Simulation summary

[phonons at Γ and the response to a field (r2SCAN+rVV10)] MgCu₂SiTe₄ (space group I-42m, tetragonal), temperature: 600, bands: hse06, carriers: electrons, doping: 19: static permittivity, as AMSET was given it = 10.7, polar phonon's effective energy = 32 meV